1. Gd3Ga5O12 [Ia-3d]: r²SCAN cell volume 1896 Å³, number of formula units Z 8
2. AgCuSnTe3 [P2_1/m]: SOGGA unit cell volume (12 atoms) 298.0 Å³, volume per atom 24.83 Å³
3. LiIn3Mn4Sn4 [I4mm]: HSE06 unit-cell volume 553.6 Å³, number of formula units Z 2, volume per atom 23.07 Å³
4. GaTaO4 [Pc]: r²SCAN cell volume 122.5 Å³, number of formula units Z 2
5. K3B6O10Br [R3m]: RPBE cell volume (hexagonal axes) 855.0 Å³, number of atoms in the cell 60, volume per atom 14.25 Å³
6. Fe3Ni3P4Cl4 [Imm2]: PBE (remark: not the ground state) volume of the unit cell (Z = 2) 447.0 Å³, volume per atom 15.96 Å³
7. In2GaSb3 [Imm2]: PBEsol unit cell volume (Z = 2) 390.2 Å³, volume per atom 32.52 Å³
8. Nb7V [I4/mmm]: GFN1-xTB (tight binding) volume of the unit cell 282.5 Å³, number of formula units Z 2, volume per atom 17.66 Å³
9. 1T-SnSe2 [P-3m1]: r²SCAN+D3(BJ) unit cell volume 78.86 Å³, number of atoms in the cell 3
10. luzonite Ga3AlAs4 [P-43m]: PBEsol cell volume V 182.0 Å³, number of formula units Z 1, volume per atom 22.75 Å³
11. Li2PtH4 [I4/mmm]: LDA unit-cell volume (14 atoms) 123.4 Å³
12. Mn5Ge2 [Ibam]: r²SCAN cell volume V (Z = 4) 407.7 Å³
13. HfMoN [P3m1]: PET-OMAD-S (machine-learned potential) volume of the unit cell 40.07 Å³, number of formula units Z 1
14. In5PAs4 [Imm2]: r²SCAN volume of the unit cell 558.4 Å³, number of formula units Z 2
15. BaSr2Ti3O9 [P4/mmm]: rigid-ion Morse (force field) cell volume V (Z = 1) 184.9 Å³
16. TiO2(B): LDA unit-cell volume (Z = 8) 277.0 Å³